Q: What does AM05 give for Al4SiC4 (P63mc)?
A: The volume of the unit cell (18 atoms) is 201.7 Å³.

Task: estimate the PBEsol result for orthorhombic Rh₅NiMnTa (No. 47).
Answer: conventional cell volume 107.4 Å³ and number of formula units Z 1

Task: estimate the AM05 result for hexagonal SnSc₄N₂S (No. 187).
Answer: unit-cell volume (Z = 1) 122.5 Å³

Q: What does PET-OMat-S (machine-learned potential) give for tetragonal TlAuPd₂ (No. 131)?
A: The conventional cell volume is 287.0 Å³, the number of atoms in the cell is 16 and the volume per atom is 17.94 Å³.